Computed values

| compound | symmetry | method | CIE 1976 lightness | a* (CIELAB colour) | CIELAB b* | C* value in CIELAB color space |
|---|---|---|---|---|---|---|
| Ag2 La3 Pd4 | #12 | DFT (r2SCAN) | 73 | 2 | 0.00 | 2 |